Computed values

* Fe1 Mg1 Mn5 O12 (space group P1): r2SCAN+U+rVV10 elastic stiffness C45 -0.4 GPa, elastic stiffness C46 4.3 GPa, elastic stiffness C56 0.0 GPa
* Ag1 Mo1 O8 S2 (space group C2/m): r2SCAN+U elastic stiffness C46 -5.7 GPa
* C1 Si1 Ti3 (space group Cmcm): DFT-r2SCAN elastic stiffness C44 121 GPa, elastic stiffness C55 140 GPa, elastic stiffness C66 158 GPa
* Cu2 S2 Sn1 (space group Pm): DFT-r2SCAN elastic stiffness C11 36.9 GPa, elastic stiffness C12 32.4 GPa, elastic stiffness C13 30.4 GPa, elastic stiffness C22 105 GPa, elastic stiffness C23 41.9 GPa, elastic stiffness C33 61.3 GPa
* BaLaPd2Zn2 (space group P-3m1): DFT-r2SCAN elastic stiffness C11 81.0 GPa, elastic stiffness C12 69.0 GPa, elastic stiffness C13 42.3 GPa, elastic stiffness C33 63.4 GPa, elastic stiffness C44 15.4 GPa, elastic stiffness C14 0.0 GPa
* C₇H₃Cl₂NO₄ (space group P1̄): r2SCAN+rVV10 elastic stiffness C45 -5.8 GPa, elastic stiffness C46 -2.3 GPa, elastic stiffness C56 2.1 GPa
* Ca2Pt4Zn3Al (space group P-4m2): DFT-r2SCAN elastic stiffness C11 140 GPa, elastic stiffness C12 75.0 GPa, elastic stiffness C13 105 GPa, elastic stiffness C33 166 GPa, elastic stiffness C44 27.6 GPa, elastic stiffness C66 34.4 GPa
* Nb5 O9 (space group P1̄): DFT-r2SCAN elastic stiffness C44 73.1 GPa, elastic stiffness C55 91.3 GPa, elastic stiffness C66 103 GPa, elastic stiffness C14 15.8 GPa, elastic stiffness C15 7.5 GPa, elastic stiffness C16 -6.5 GPa
* KHgI₃·H₂O (space group Pna2₁): r2SCAN+rVV10 elastic stiffness C11 22.0 GPa, elastic stiffness C12 8.0 GPa, elastic stiffness C13 11.0 GPa, elastic stiffness C22 21.4 GPa, elastic stiffness C23 9.1 GPa, elastic stiffness C33 17.3 GPa
* Mo2 Ni6 Rh1 (space group C2/m): DFT-r2SCAN elastic stiffness C46 -6.7 GPa
* Ag2Cu(SeO3)2 (space group C2/m): r2SCAN+rVV10 elastic stiffness C11 98.1 GPa, elastic stiffness C12 37.4 GPa, elastic stiffness C13 30.3 GPa, elastic stiffness C22 155 GPa, elastic stiffness C23 20.9 GPa, elastic stiffness C33 45.1 GPa
* Al8 Cr4 Tm1 (space group I4/mmm): DFT-r2SCAN elastic stiffness C11 237 GPa, elastic stiffness C12 29.9 GPa, elastic stiffness C13 41.7 GPa, elastic stiffness C33 190 GPa, elastic stiffness C44 88.2 GPa, elastic stiffness C66 75.1 GPa
* Ag2Mn3S6 (space group C2/m): DFT-r2SCAN elastic stiffness C11 81.5 GPa, elastic stiffness C12 36.9 GPa, elastic stiffness C13 32.8 GPa, elastic stiffness C22 121 GPa, elastic stiffness C23 38.7 GPa, elastic stiffness C33 82.9 GPa
* SrMgSn(PO4)2 (space group P-1): DFT-r2SCAN elastic stiffness C45 -7.0 GPa, elastic stiffness C46 -4.8 GPa, elastic stiffness C56 7.7 GPa
* Ca1 O13 P3 Ti3 (space group P2₁/m): r2SCAN+U elastic stiffness C11 90.2 GPa, elastic stiffness C12 61.3 GPa, elastic stiffness C13 62.9 GPa, elastic stiffness C22 258 GPa, elastic stiffness C23 47.8 GPa, elastic stiffness C33 175 GPa
* C6 F5 O1 Tl1 (space group P1̄): r2SCAN+rVV10 elastic stiffness C45 -1.3 GPa, elastic stiffness C46 -2.5 GPa, elastic stiffness C56 0.6 GPa